Calculated properties

| Compound | Space group | Case | Method | WF [eV] |
|---|---|---|---|---|
| Mn3Ni2Zn | P4/mmm | (1 0 3) surface | r²SCAN | 4.45 |